Calculated properties

formula & symmetry & system & method & result \\
\hline
AgCuAl2S4 & I-42m & S vacancy, in the growth that favours it most & r2SCAN with HSE06 band edges & formation energy with Fermi level at valence band top (charge +2) 1.41 eV; formation energy with Fermi level at valence band top (charge 0) 2.10 eV; formation energy with Fermi level at valence band top (charge -1) 3.84 eV; formation energy with Fermi level at valence band top (charge -2) 6.36 eV \\
BaCu5In & I-4m2 & - & r²SCAN & volume 17.2 Å³ per atom \\
cubic SnSrO$_{3}$ & - & - & r²SCAN & highest polar longitudinal frequency 796 cm-1 \\
MgFeVP$_{4}$O$_{14}$ & P1, no. 1 & - & r2SCAN+U & volume 12.4 Å³ per atom \\
Sc$_{4}$CS$_{3}$ & C2/m, no. 12 & - & r²SCAN & density 3.61 g/cm³; energy above competing phases -7 meV/atom; states at Fermi level 0.34 per eV per atom \\
Ru$_{2}$VSc & Fm$\bar{3}$m, no. 225 & - & r²SCAN & colour CIELAB (L*) 81; colour CIELAB (a*) 5; colour CIELAB (b*) -5; colour CIELAB (C*) 7 \\
CaSrRbO$_{6}$I & R3, no. 146 & - & HSE06 & theoretical smallest direct gap 4.904 eV \\
Ga$_{8}$Ag$_{3}$Ca$_{3}$ & Immm, no. 71 & - & r²SCAN & interband ε2 (0.5 eV) 32; interband ε2 (0.75 eV) 27; interband ε2 (1 eV) 34; interband ε2 (1.25 eV) 26; interband ε2 (1.5 eV) 29; interband ε2 (2 eV) 29 \\